First-principles data

γ-MoC in P-6m2 by PBEsol -> DOS near EF (about ±0.2 eV) 0.212 states/eV per atom, avg. Fermi velocity vF 5.658 10⁵ m/s, Voigt–Reuss–Hill shear modulus 257.0 GPa, aggregate Young's modulus Y (VRH) 627.0 GPa, C11 654.4 GPa, C12 227.7 GPa
CsCuMn3S4 in Ima2 by PBE -> volumetric mass density 3.48 g/cm³, energy relative to competing phases -21 meV/atom, cohesive energy 3.90 eV/atom
HfTiN2F2 in P-4m2 by PBEsol (remark: doubtful) -> hole effective mass (harmonic mean over directions) 1.420 mₑ
NbRu2Al in Fm-3m, at 3 GPa by PET-OMAD-S (machine-learned potential) -> bulk modulus 243 GPa
rutile GeO2 in P42/mnm, started as rutile by GW (G0W0 from PBE) -> calculated band gap Eg 3.6 eV [measured: optical gap 5.35 eV (rutile, direct-allowed transition)]
wurtzite BP in P63mc by PBEsol+D3(BJ) -> E_form -0.4 eV/atom [measured: BP (cubic, F-43m): formation enthalpy -27.6 kcal/mol, or -0.598 eV/atom (298 K)]
VMnB in P-62m by r²SCAN -> volumetric mass density 6.85 g/cm³, energy relative to competing phases 69 meV/atom, cohesive energy 5.24 eV/atom, density of states at the Fermi energy 0.28 per eV per atom
Ba3MoO6 in R-3 by r²SCAN -> atomic volume 18 Å³ per atom
Ca6Sn2ON in Fm-3m, (111) surface by r²SCAN -> surface energy σ 1.1 J/m²
InAl2N3 in I-4m2 by HSE06@PBE -> calculated band gap Eg 2.9 eV
fcc VH2, -1.5% biaxial strain in the (001) plane, other dimensions held by r²SCAN -> ρab (phonon-limited, 300 K) 13.49 μΩ cm, phonon-limited resistivity along the c axis at room temperature 12.23 μΩ cm, electron-phonon coupling parameter 0.346, electron mean free path at room temperature 5.459 nm
niccolite (NiAs), -1.5% uniaxial strain along [0001] by CHGNet 0.3.0 (machine-learned potential) -> lowest Γ-point phonon frequency excluding acoustic modes (imaginary reported as negative) 70.82 1/cm
4H-SnS2 in P63mc, temperature: 300 by r2SCAN+rVV10 -> vdW-corrected r2SCAN phonon thermal conductivity κph in the direction of best heat conduction at room temperature 14.9 W/mK, lattice contribution to the thermal conductivity at room temperature (directional average, single isotope per element, r2SCAN + BTE) 10.79 W/mK, four-phonon (4ph) share of scattering among the phonons responsible for heat transport at room temperature from the Peierls–Boltzmann equation in r2SCAN 5 %, mean free path above which phonons carry half of the heat at room temperature (Boltzmann transport, r²SCAN) 55.6 nm
La2Cd9Bi8 in Pm by r²SCAN -> E_form -0.2 eV/atom
tetragonal perovskite KNbO3, +2% uniaxial strain along [100], other dimensions held by PBE -> calculated band gap Eg 1.5 eV
In6Se5S in Cm, sheet, 2 layers by PBE+D3(BJ) -> cleaving energy 0.3 J/m²
ScCrFeSi2 in Pbcm by r²SCAN -> E_form -0.5 eV/atom
K2RhInH6 in R3m by r²SCAN -> average electron effective mass 0.58 mₑ
As2Se3 in P21/c, sheet, 1 layer by PBE+D3(BJ) -> cleaving energy 0.4 J/m²
Sr2ZnN2 in I4/mmm by PBEsol -> average electron effective mass 0.33 mₑ
PtPdSi2 in Pmn21, -4.5% uniaxial strain along [100], other dimensions held by PBE -> DOS near EF (about ±0.2 eV) 0.278 states/eV per atom, ΔE vs. the undeformed cell 20.78 meV/atom, σ (uniaxial, tension positive) -9.990 GPa
Mo2AsN in P-6m2 by PET-OMAD-S (machine-learned potential) -> lowest Γ-point phonon frequency excluding acoustic modes (imaginary reported as negative) 162.8 1/cm
Sc2Mg2HgCd3 in R3m by phonons alone in r2SCAN, at 300 K -> electron MFP at room temperature from r²SCAN 13.4 nm
Ga-doped Ge with a doping level of 10^20.02 cm⁻³ and a growth temperature of 750 °C by VASP (PBEsol with hybrid band edges) -> common logarithm of the number of holes per cubic centimeter 20.02, log10 of the compensating charge concentration in cm⁻³ 12.72, solid solubility as log10(atoms/cm³) 20.54, thermodynamic supersaturation -0.328 eV